ordered Cs0.75Na0.25I (Pm-3m, no. 221) by LDA → volume of the unit cell 388.5 Å³, number of atoms in the cell 8
Ga3LuO6 (R3) by revPBE → volume of the unit cell (hexagonal axes) 339.8 Å³, number of formula units Z 3, volume per atom 11.33 Å³
AgPdI3O9 (P-1, no. 2) by revTPSS (remark: it relaxed far from the starting structure) → volume of the unit cell (Z = 2) 460.9 Å³
cubic ZrCoF6 (Fm-3m, no. 225) by RPBE (remark: not the ground state) → volume of the unit cell (32 atoms) 556.8 Å³, volume per atom 17.40 Å³
Sn2Ag2LaSr (P-3m1, no. 164) by optB86b-vdW → volume of the unit cell 161.8 Å³, number of formula units Z 1
chalcopyrite InAgSe2 by r2SCANh → volume of the unit cell (Z = 4) 447.5 Å³
Li2O (P42/mnm) by rigid-ion Morse (force field) → volume of the unit cell 59.81 Å³, number of formula units Z 2
TiAl3-type Ga3Nb by GGA-PBE → volume of the unit cell (Z = 2) 129.4 Å³, volume per atom 16.18 Å³